Computed values

cesium cerium copper fluoride (Cs2CeCu3F12) (R-3m) by r²SCAN+U -> volume magnetization μ0M 0.038 T
Ti6GeTe2 (P-62m) by r²SCAN -> Fermi-level DOS including spin-orbit effects 0.70 per eV per atom
Ag2MnGeTe4 (Pmn21) by r²SCAN+rVV10 shifted to the HSE06 gap -> long-wavelength refractive index 3.07, ion-clamped dielectric constant 9.42, refractive index at a wavelength of 589 nm 3.34, Δn (long-wavelength limit) 0.112, birefringence at a wavelength of 589 nm 0.300, photon energy at which the direct absorption coefficient reaches 1 μm⁻¹ 1.06 eV
zinc-blende InP, holes in the valence band by HSE06 with spin–orbit coupling -> Seebeck coefficient at 900 K and a carrier concentration of 1e+18 cm⁻³ 676 μV K⁻¹, Seebeck coefficient at 900 K and a carrier concentration of 1e+19 cm⁻³ 478 μV K⁻¹, Seebeck coefficient at 900 K and a carrier concentration of 1e+20 cm⁻³ 285 μV K⁻¹, Seebeck coefficient at 900 K and a carrier concentration of 1e+21 cm⁻³ 118 μV K⁻¹
thallium holmium plutonium sulfide (Tl4Ho3PuS8) (R-3m) by r²SCAN+rVV10 -> electron effective mass 11.00 mₑ
scandium tantalum carbide (ScTaC2) (R-3m) by r²SCAN -> shear modulus G 189 GPa, Young's modulus E 450 GPa, Poisson's coefficient ν 0.19, D_calc 8.87 g/cm³, B 244 GPa, A^U 0.03
calcium yttrium oxide (CaY15O24) (C2) by r²SCAN -> cell volume per atom 15 Å3/atom
intermetallic ScInAl (P-6m2), V_Al^0 defect, 36-atom supercell, referenced to the pure elements by r²SCAN (remark: doubtful) -> defect formation energy 0.4 eV